First-principles data

Task: estimate the DFT-r2SCAN result for Sr2Pd3Al5 in Ibam.
Answer: resistivity times mean free path along worst axis 28.8 ×10⁻¹⁶ Ω m²

Q: What does DFT-r2SCAN give for cesium magnesium ferrocyanide (Cs$_2$MgFe(CN)$_6$) in Fm$\bar{3}$m, No. 225?
A: The electrons per atom (filled shells, Cs 5p) is 6.0, the band centre from the valence band top (filled shells, Cs 5p) is -7.74 eV, the electrons per atom (filled shells, Fe 3d) is 6.8, the band centre from the valence band top (filled shells, Fe 3d) is -1.45 eV, the electrons per atom (filled shells, C 2p) is 2.5 and the band centre from the valence band top (filled shells, C 2p) is -3.92 eV.

Q: What does r²SCAN+U and HSE06 give for epsilon-diiron trioxide (remark: signs depend on the cell's orientation)?
A: The piezoelectric strain coefficient (d15) is -9.3 pC/N, the piezoelectric strain coefficient (d24) is -3.3 pC/N, the piezoelectric strain coefficient (d31) is 0.1 pC/N, the piezoelectric strain coefficient (d32) is 3.6 pC/N and the piezoelectric strain coefficient (d33) is -4.6 pC/N.

Task: estimate the r²SCAN with HSE06 band edges result for the P$_\text{N}$ defect in lithium azide (LiN$_3$) in C2/m, No. 12 (2d site at (0, 0.5, 0.5)).
Answer: emission width at 300 K (hole capture at charge -1) 0.92 eV

Q: What does DFT-r2SCAN give for GaAlN$_2$ (gallium aluminum nitride) in Pmc2$_1$, No. 26 (at T = 600 K)?
A: The lattice thermal conductivity (a) is 62 W/(m K), the lattice thermal conductivity (b) is 48 W/(m K) and the lattice thermal conductivity (c) is 48 W/(m K).

Task: estimate the DFT-r2SCAN result for La$_6$PtN$_4$ (lanthanum platinum nitride) in Cmcm, No. 63.
Answer: nearest neighbours (La–N) 2.52 Å and nearest neighbours (La–Pt) 2.91 Å

Task: estimate the r²SCAN-L result for rock-salt SrSe in Fm-3m (remark: without LO-TO splitting).
Answer: top optical phonon 136 cm-1
As measured, it has a zone-centre TO phonon of 141 cm⁻¹.

Task: estimate the r²SCAN+U result for Na$_2$TlCeBr$_6$ (sodium thallium cerium bromide) in R3, No. 146.
Answer: site moments (Ce) 1.01 μB

Q: What does DFT-r2SCAN give for MnCu4In in F-43m (+3% uniaxial strain along [110])?
A: The density is 8.422 g/cm³, the mean distance to the nearest neighbour is 2.563 Å, the shortest distance from In to its first shell of neighbours is 2.833 Å, the longest distance from In to its first shell of neighbours is 3.029 Å and the mean transverse strain is -0.884 %.

Task: estimate the r²SCAN+rVV10 result for C3H10CdCl2O2S in Pna21.
Answer: energy above hull 116 meV/atom, cohesive energy 3.67 eV/atom and density 2.22 g/cm³

Task: estimate the r²SCAN+rVV10 with HSE06 band edges result for ErNiSb (110) contacted by PdCoO$_2$ (01$\bar{1}$2) (remark: this method failed a lab check: a barrier's change between two metals on one substrate; 4f levels left out).
Answer: electron barrier 0.355 eV and hole barrier 0.0421 eV

Task: estimate the DFT-r2SCAN result for YNiSi$_3$ (yttrium nickel silicide) in Cmmm, No. 65.
Answer: superconducting gap 0.19 meV, gap spread 140 %, London penetration depth 57 nm, coherence length 510 nm, Sommerfeld coefficient with phonon enhancement 4.1 mJ/(K² mol of formula units) and states of both spins at Fermi level 0.23 per eV per atom

Q: What does DFT-r2SCAN give for GdY$_2$Rh$_2$PdTl$_3$ in Amm2, No. 38?
A: The states at the Fermi level is 0.59 per eV per atom.

Q: What does DFT-r2SCAN give for the (B$_\text{Si}$ + C$_\text{Si}$) complex in 3C-carborundum?
A: The transition level above valence band (+1/0) is 0.06 eV and the transition level above valence band (0/-1) is 0.60 eV.

Task: estimate the DFT-r2SCAN result for fluoborite (Mg$_3$(BO$_3$)F$_3$) (at T = 300 K).
Answer: frequency below which heat is carried (50%) 127 cm-1 and frequency below which heat is carried (90%) 301 cm-1

Q: What does DFT-HSE06 give for CaLa$_2$Zn$_6$ intermetallic in P6/mmm, No. 191 (uniaxially strained by +1.5% along [0001])?
A: The computed band gap is 0.00 eV.

Q: What does r²SCAN+U give for DyCrO4 in I4122?
A: The vibrational free energy (50 K) is 69 meV/atom, the vibrational free energy (100 K) is 67 meV/atom, the vibrational free energy (200 K) is 57 meV/atom, the vibrational free energy (298 K) is 40 meV/atom, the vibrational free energy (600 K) is -49 meV/atom and the vibrational free energy (1000 K) is -222 meV/atom.

Q: What does r²SCAN+U+rVV10 give for CoInCl$_6$ (cobalt indium chloride) in C2, No. 5?
A: The exfoliation energy is 12.4 meV/Å², the exfoliation energy is 50 meV/atom, the layer ionisation energy is 8.16 eV and the layer electron affinity is 5.50 eV.

Q: What does r²SCAN+rVV10 give for ZnAu2I4 in I-42m?
A: The computed least direct gap is 1.37 eV and the computed band gap with spin-orbit coupling is 1.17 eV.

Q: What does DFT-r2SCAN give for ZrNi$_6$In intermetallic in P4/mmm, No. 123?
A: The colour CIELAB (L*) is 83, the colour CIELAB (a*) is 0.00, the colour CIELAB (b*) is 10 and the colour CIELAB (C*) is 10.

Task: estimate the r²SCAN+rVV10 with HSE06 band edges result for the v$_\text{Cu}$ defect in Cu$_2$Ga$_2$Te$_3$S in C2, No. 5 (at the allowed chemical potentials that minimize its formation energy).
Answer: formation energy with Fermi level in mid gap -0.28 eV

Task: estimate the r²SCAN with HSE06 band edges result for the v$_\text{S}$ defect in Ag$_2$BeSnS$_4$ (silver beryllium tin sulfide) in I$\bar{4}$, No. 82 (at the allowed chemical potentials that minimize its formation energy).
Answer: formation energy with Fermi level at valence band top (charge +2) 0.60 eV, formation energy with Fermi level at valence band top (charge +1) 1.47 eV and formation energy with Fermi level at valence band top (charge 0) 1.36 eV

Q: What does DFT-r2SCAN give for BaMg$_3$Sn$_3$ intermetallic in P2$_1$/m, No. 11?
A: The states at the Fermi level per eV per atom of its element (Ba 5d) is 0.17, the states at the Fermi level per eV per atom of its element (Sn 5s) is 0.026 and the states at the Fermi level per eV per atom of its element (Sn 5p) is 0.30.

Q: What does r²SCAN with HSE06 band edges give for the La$_\text{Ca}$ defect in CaY$_2$ZrO$_6$ (calcium yttrium zirconium oxide) in R3, No. 146?
A: The emission width at 300 K (hole capture at charge 0) is 0.64 eV.